{"compound": "TiTe3 (titanium tritelluride)", "space_group": "P4/mmm", "method": "HSE06", "remark": "another spin order may be lower", "total magnetic moment per formula unit [μB]": 1.84}